{"compound": "CGeNbTi", "space_group": "P63mc", "method": "r2SCAN+SOC", "volume of the conventional unit cell [Å³]": 110.2, "number of formula units Z": 2}
{"compound": "As4BeGa2Sn", "space_group": "Pmn21", "method": "DFT (r2SCAN)", "volume of the unit cell (Z = 2) [Å³]": 359.5}
{"compound": "O4RuSi", "space_group": "I41md", "method": "DFT (PBEsol)", "unit-cell volume [Å³]": 217.9, "number of formula units Z": 4}
{"compound": "CuGa", "space_group": "Pm-3m", "method": "r2SCAN+rVV10", "cell volume [Å³]": 26.68, "number of atoms in the cell": 2}